Calculated properties

With r2SCAN, we obtain for Ga₂La₃Zn₃ in Cmcm a field gradient Vzz (Ga) of 1.72 ×10²¹ V/m², a field gradient's asymmetry (Ga) of 0.14, a quadrupole coupling size (Ga) of 7.12 MHz and a highest NQR line (Ga) of 3.57 MHz.